First-principles data

## Ga2 O7 Si2 in P2₁/c, interstitial H (Hᵢ)
DD-RSH-CAM results
transition level above valence band (+1/-1): 6.37 eV
transition level below conduction band (+1/-1): 1.66 eV

## Ge8Se7S in P-1, N on Se's site, site 2i at 0.39 0.41 0.65
r2SCAN+rVV10 with HSE06 band edges results
remark: further charges may be stable
transition level above valence band (0/-1): 0.15 eV
transition level below conduction band (0/-1): 1.26 eV

## As1 S3 Sc1 in Pnma, F-on-S substitution (F_S), site 4c at 0.49 0.25 0.62
r2SCAN+rVV10 with HSE06 band edges results
transition level above valence band (+1/0): 1.56 eV
transition level below conduction band (+1/0): 0.03 eV

## chalcopyrite InAlAs2 in I-42d, interstitial H
r2SCAN+rVV10 with HSE06 band edges results
transition level above valence band (+1/-1): 0.94 eV
transition level below conduction band (+1/-1): 0.70 eV

## delafossite AgInO₂, In on the Ag site (In_Ag)
DFT-HSE06 results
remark: further charges may be stable
transition level above valence band (+2/+1): 0.50 eV
transition level below conduction band (+2/+1): 1.11 eV
transition level above valence band (+1/0): 1.12 eV
transition level below conduction band (+1/0): 0.50 eV

## rutile SnO2 in P42/mnm, Sb on Sn's site next to Ta on Sn's site
DFT-r2SCAN results
remark: at or just beyond a band edge in HSE06
transition level above valence band (+2/0): 2.15 eV

## ordered CdSiAs₀.₅P₁.₅ in C2, vacant As site (Va_As)
r2SCAN with HSE06 band edges results
transition level above valence band (0/-1): 0.75 eV
transition level below conduction band (0/-1): 1.16 eV

## ordered PbZr₀.₅Ti₀.₅O₃ in P4mm, Nb-on-Zr substitution (Nb_Zr)
DFT-HSE06 results
remark: further charges may be stable
transition level above valence band (+1/0): 3.00 eV
transition level below conduction band (+1/0): 0.48 eV